DFT results

According to PET-OMAD-S (machine-learned potential), LaYGaZn intermetallic (F-43m) has a cell volume V (Z = 4) of 376.7 Å³.

According to LDA, Y$_{4}$InS$_{3}$ (yttrium indium sulfide) (I4/mmm) has a cell volume V (Z = 2) of 347.9 Å³ and a volume per atom of 21.74 Å³.

According to LDA, zinc(II) oxide (P4/mmm) has a cell volume V (Z = 1) of 26.74 Å³.

According to PET-OMat-S (machine-learned potential), Pt$_{2}$B (platinum boride) (P6$_{3}$/mmc) has a cell volume V (6 atoms) of 78.13 Å³.

At the HSE level, SrCa5P4 (P-3m1) shows a cell volume V of 276.2 Å³ and a number of formula units Z of 1.

According to GGA-PBEsol, CeRh$_{2}$P$_{2}$ (cerium rhodium phosphide) (P4/nmm) has a cell volume V (10 atoms) of 158.9 Å³.

According to r²SCAN, Ca3RhSi3 (Cmcm) has a cell volume V (28 atoms) of 587.7 Å³.

At the GGA-PBEsol level, Sn$_{2}$BiSbSe$_{5}$ (Cmc2$_{1}$) shows a cell volume V of 1015 Å³ and a number of atoms in the cell of 36.